First-principles data

- C22H27CoO6Ti (P1, no. 1): r2SCAN+rVV10 C44 7.6 GPa, C55 4.4 GPa, C66 2.5 GPa, C14 -1.2 GPa, C15 -0.7 GPa, C16 -0.9 GPa
- VCoRuIr (Pmmm): DFT-r2SCAN NN Co–Ir separation 2.60 angstrom, NN V–Ru separation 2.60 angstrom
- Zn2Ge2AsP3 (C2), As vacancy, in the growth that favours it most: r2SCAN with HSE06 band edges (remark: further charges may be stable) energy of defect formation with the Fermi level at the gap centre 1.50 eV
- MnPbSb2O8 (Cmmm, no. 65): DFT-r2SCAN density of states within about 0.4 eV of the Fermi energy 0.142 states/eV per atom, spin polarization ratio near the Fermi energy 13.19 %, arithmetic mean of the Voigt and Reuss shear moduli 65.44 GPa, VRH Young's modulus 170.9 GPa, largest single-site spin moment (m_max) 3.406 μ_B, Poisson's ratio ν_H in the Hill approximation 0.306
- LiIrS2 (P-3m1): DFT-PBEsol (remark: doubtful) ε_∞ (isotropic average) 12.20, directionally averaged long-wavelength refractive index 3.492
- MgZrRh (P4/nmm): PET-OMat-S (machine-learned potential) lowest ω_opt(Γ) (< 0 if imaginary) 87.21 cm^-1
- SrCaHfTiO6 (F-43m, no. 216): DFT-r2SCAN NN Ti–O separation 1.94 angstrom, NN Hf–O separation 2.05 angstrom, NN Ca–O separation 2.82 angstrom, NN Sr–O separation 2.82 angstrom
- Zr3AlP (Cmcm, no. 63): DFT-PBEsol θ_D from the mean sound velocity 324.3 K